Calculated properties

Compound & Space group & Theory & Result \\
\hline
L12 NbZn$_{3}$ & - & MACE-MPA-0 (machine-learned potential) & unit cell volume 61.38 Å³; number of atoms in the cell 4; volume per atom 15.35 Å³ \\
orthorhombic zinc cadmium copper oxide ZnCdCu$_{4}$O$_{6}$ & #25 & r2SCAN meta-GGA & unit-cell volume 130.8 Å³; number of formula units Z 1 \\
Cr3GaC & Pm-3m & r2SCAN meta-GGA & cell volume 61.75 Å³; number of formula units Z 1 \\
orthorhombic magnesium tantalum sulfide MgTa$_{2}$S$_{4}$ & #44 & r2SCAN meta-GGA & cell volume (Z = 2) 256.4 Å³; volume per atom 18.31 Å³ \\